Simulation summary

CaIrInSn (Cmc21, orthorhombic) by r2SCAN -> orbital-resolved DOS at EF for Ca 3d (eV⁻¹ per Ca atom) 0.26, orbital-resolved DOS at EF for Ir 5d (eV⁻¹ per Ir atom) 0.43, orbital-resolved DOS at EF for In 5s (eV⁻¹ per In atom) 0.043, orbital-resolved DOS at EF for In 5p (eV⁻¹ per In atom) 0.38, orbital-resolved DOS at EF for Sn 5s (eV⁻¹ per Sn atom) 0.034, orbital-resolved DOS at EF for Sn 5p (eV⁻¹ per Sn atom) 0.34
manganese ditelluride (P63mc, hexagonal), in the unit cell of TiTe2 by PBEsol+DMFT -> max. long-lived d moment (PM state) 3.236 Bohr magnetons, maximum instantaneous local moment of a d shell 3.448 Bohr magnetons
Sr2GaGe (Amm2, orthorhombic) by r2SCAN -> magnitude of e²qQ/h at the Ge site 23.1 MHz, highest-frequency Ge NQR line 3.58 MHz
ZrNb3Ta2Au4 (Amm2, orthorhombic) by PET-MAD-S 1.6 (machine-learned potential) -> V/N 18.1 Å3/atom
(110)-oriented WFePt2 surface (P4/mmm, tetragonal), slab thickness = 3.8 Å by r²SCAN+rVV10 -> magnetization M 0.91 μB/atom
K2AlF5·H2O (Cmcm, orthorhombic) by r2SCAN -> hole effective mass along the a axis 15 m₀, hole effective mass along the b axis 21 m₀, hole effective mass along [001] 34 m₀
potassium periodate (I41/a, tetragonal), substitutional F on the O site by DD-RSH-CAM (remark: further charges may be stable) -> charge-state transition level (+1/-1) referenced to the VBM 4.46 eV, charge-state transition level (+1/-1) under the CBM 3.04 eV
C6H10EuN3O11P2 (C2/c, monoclinic) by r²SCAN+rVV10 shifted to the HSE06 gap -> refractive index n at 8° from [010] (λ = 589 nm) 1.61, refractive index at 15° from [001] at a wavelength of 589 nm 1.62, refractive index at 589 nm in a direction 33° from the a axis 1.70
SrCuP2 (Cmcm, orthorhombic) by r2SCAN -> DOS(EF) 0.26 per eV per atom
terbium hexaboride (Pm-3m, cubic) by r2SCAN -> plasma frequency 6.00 eV, rms Fermi velocity ⟨v_F²⟩^(1/2) 11.1 ×10⁵ m/s, electrical resistivity times electron MFP 15.8 ×10⁻¹⁶ Ω m²
Ca2P2S6 (C2/m, monoclinic) by r²SCAN+rVV10 -> exfoliation energy per unit area 12.8 meV Å⁻², exfoliation energy 47 meV/atom, single-layer ionisation potential 7.16 eV, single-layer electron affinity 4.16 eV, monolayer thickness between outermost atomic centers 3.37 Å
CuMnGaS3 (Cm, monoclinic) by r2SCAN -> spacing between the uppermost valence band and the next one of like spin 0.24 eV